Compound; Space group; Theory; Remark; Result
MnW; No. 221; DFT-PBE; doubtful; volume of the conventional unit cell (2 atoms) 26.90 Å³
Ga2SeS; P3m1; BEEF-vdW; -; unit cell volume (8 atoms) 202.7 Å³
ZrCs2Br3Cl3; No. 1; DFT-PBEsol; -; unit-cell volume (9 atoms) 293.8 Å³
PbVCSn; P3m1; DFT-PBEsol; -; unit cell volume (Z = 1) 82.54 Å³
Mo2Ti; No. 139; r2SCAN+rVV10; -; "unit-cell volume 93.94 Å³; number of formula units Z 2"
β-MoSi2; No. 180; DFT (LDA); -; conventional cell volume (9 atoms) 117.3 Å³
ZrGe2; No. 180; PET-OMAD-S (machine-learned potential); -; "unit cell volume 159.0 Å³; number of atoms in the cell 9"
InGa2P2As; No. 25; PET-MAD-S 1.6 (machine-learned potential); -; "conventional cell volume (12 atoms) 274.1 Å³; volume per atom 22.84 Å³"
FrRbK2Br2Cl2; P2/m; M06-SX; -; "conventional cell volume 310.4 Å³; number of atoms in the cell 8"
IrScSi3; No. 107; PET-MAD-S 1.6 (machine-learned potential); -; cell volume (Z = 2) 160.7 Å³
VTbSi; No. 129; DFT-r2SCAN; -; "conventional cell volume (6 atoms) 114.5 Å³; volume per atom 19.09 Å³"
WNbZrN5; No. 36; DFT-r2SCAN; -; "volume of the unit cell (32 atoms) 419.8 Å³; volume per atom 13.12 Å³"
HfMnCu4Ga2; P4/mmm; DFT-r2SCAN; -; "volume of the conventional unit cell 110.5 Å³; number of formula units Z 1"
CsRbTe; P4/nmm; SevenNet-0 (machine-learned potential); -; "cell volume (6 atoms) 340.4 Å³; volume per atom 56.74 Å³"
Pt9Ni2Fe; No. 123; DFT-r2SCAN; -; "cell volume (Z = 1) 173.0 Å³; volume per atom 14.42 Å³"
Al3In3P5As; No. 156; GFN1-xTB (tight binding); -; unit cell volume (Z = 1) 286.2 Å³
SnWTe2Se2; No. 2; DFT-r2SCAN; -; unit cell volume (Z = 2) 352.4 Å³
SrPrMn2O6; Pmn21; PBE+U; -; "unit-cell volume 238.6 Å³; number of atoms in the cell 20; volume per atom 11.93 Å³"
K2W3O10; I4/mmm; DFT-r2SCAN; -; "cell volume V 381.6 Å³; number of atoms in the cell 30; volume per atom 12.72 Å³"
Ca2MgPd4Ga3; P-4m2; r2SCAN+SOC; -; unit-cell volume (Z = 1) 189.7 Å³
ZnK2GeO4; No. 82; DFT-r2SCAN; -; "volume of the conventional unit cell 242.2 Å³; number of atoms in the cell 16"
IrLaP; No. 198; DFT-r2SCAN; -; "volume of the unit cell (12 atoms) 251.2 Å³; volume per atom 20.93 Å³"
Ag2Lu2OSe3; No. 4; r2SCAN+D4; -; conventional cell volume (Z = 2) 334.7 Å³
ZrGe4O10; P-1; DFT-r2SCAN; -; "unit cell volume 299.7 Å³; number of atoms in the cell 30"
Al3BeMg2; No. 194; DFT-r2SCAN; -; "cell volume (12 atoms) 200.0 Å³; volume per atom 16.67 Å³"
GaLi2Ge; No. 194; DFT-r2SCAN; -; "volume of the unit cell (Z = 2) 138.2 Å³; volume per atom 17.27 Å³"
Pt2CuIn; P4/mmm; DFT-PBEsol; -; "cell volume V 60.71 Å³; number of atoms in the cell 4"
In2MgS4; No. 74; DFT-HSE06; -; volume of the unit cell (28 atoms) 621.6 Å³
Zr2HfCN2; No. 5; PET-OMAD-S (machine-learned potential); -; "cell volume 143.4 Å³; number of formula units Z 2"
Bi2Sr6NSe; No. 14; r2SCAN+rVV10; -; "unit-cell volume 661.6 Å³; number of atoms in the cell 20; volume per atom 33.08 Å³"
GaCuLa4As2F2; No. 12; DFT-r2SCAN; -; unit cell volume (40 atoms) 944.0 Å³
YCu2Zn9; I41/amd; DFT-r2SCAN; -; volume of the unit cell (Z = 4) 705.6 Å³